compound; symmetry; functional; volume of the unit cell [Å³]; number of formula units Z
Bi7CoSb24S48; P1; r²SCAN+rVV10; 1991; 1